Simulation summary

- cubic AlCu<sub>4</sub> in P2<sub>1</sub>3: PET-OMAD-S (machine-learned potential) volume of the conventional unit cell 241.7 Å³, number of formula units Z 4
- rhombohedral NiRuSi<sub>4</sub> in R-3m: r2SCAN unit-cell volume (hexagonal axes, 18 atoms) 250.7 Å³, volume per atom 13.93 Å³
- tetragonal SnNbBa<sub>2</sub>O<sub>6</sub> in I4/m: WC unit cell volume (Z = 2) 296.0 Å³
- orthorhombic PtMgLu in Pnma: r2SCAN cell volume V 242.9 Å³, number of atoms in the cell 12
- LaScAgGa in F-43m: r2SCAN volume of the conventional unit cell 379.7 Å³, number of formula units Z 4, volume per atom 23.73 Å³
- tetragonal Sb<sub>2</sub>GaAs<sub>3</sub> in I-4m2: LDA unit cell volume 326.9 Å³, number of atoms in the cell 12
- Na2LiAuSe2 in Ibam: r2SCAN volume of the conventional unit cell (Z = 4) 564.5 Å³
- tetragonal In<sub>2</sub>Au<sub>4</sub>YCe in P4/mmm: MACE-MPA-0 (machine-learned potential) volume of the conventional unit cell (8 atoms) 178.1 Å³
- orthorhombic ordered Mg<sub>0.25</sub>Cd<sub>0.25</sub>Zn<sub>0.5</sub>O in Amm2: PBEsol unit cell volume 214.3 Å³, number of atoms in the cell 16
- monoclinic Y<sub>5</sub>Si<sub>3</sub>Te<sub>12</sub> in P2/m: r²SCAN+rVV10 unit cell volume 1350 Å³, number of atoms in the cell 40, volume per atom 33.75 Å³
- monoclinic Al<sub>2</sub>PdNi in P2<sub>1</sub>: r2SCAN cell volume (Z = 2) 106.1 Å³, volume per atom 13.26 Å³
- tetragonal Cu<sub>4</sub>MgP<sub>2</sub> in P4<sub>2</sub>/mnm: r2SCAN cell volume 189.6 Å³, number of atoms in the cell 14, volume per atom 13.54 Å³
- monoclinic SnTiSi in P2<sub>1</sub>/m: r2SCAN volume of the unit cell (78 atoms) 1494 Å³
- cubic BiAgRb<sub>2</sub>Cl<sub>6</sub> in Fm-3m: PBEsol conventional cell volume 1198 Å³, number of formula units Z 4, volume per atom 29.95 Å³
- MgCd3Te3S in Cm: AM05 unit cell volume 505.9 Å³, number of atoms in the cell 16, volume per atom 31.62 Å³
- monoclinic CuFe<sub>2</sub>Zr<sub>2</sub> in C2/c: PET-OMat-S (machine-learned potential) volume of the conventional unit cell (Z = 4) 313.2 Å³
- monoclinic Pd<sub>5</sub>Te<sub>3</sub> in P2<sub>1</sub>: r²SCAN+rVV10 unit cell volume (Z = 4) 653.8 Å³
- tetragonal Ir<sub>2</sub>EuSi<sub>2</sub> in I4/mmm: BEEF-vdW volume of the unit cell 174.0 Å³, number of formula units Z 2
- GaAlAs2 in P3m1: PET-OMAD-S (machine-learned potential) conventional cell volume 91.32 Å³, number of formula units Z 1, volume per atom 22.83 Å³
- Sr2YAlS5 in Cmc21: r2SCAN unit-cell volume (36 atoms) 865.1 Å³
- SrLa3Fe4O12 in Pm: r²SCAN+U unit cell volume (Z = 1) 240.2 Å³, volume per atom 12.01 Å³
- orthorhombic FeMnBeO<sub>4</sub> in Pnma: r²SCAN+U unit cell volume (Z = 4) 264.9 Å³, volume per atom 9.460 Å³
- tetragonal Ru<sub>5</sub>TaSc<sub>4</sub> in P4/mmm: r²SCAN+rVV10 unit cell volume 160.1 Å³, number of atoms in the cell 10, volume per atom 16.01 Å³
- orthorhombic SnZnAg<sub>2</sub>Ba in Imm2: r²SCAN+SOC conventional cell volume 248.7 Å³, number of atoms in the cell 10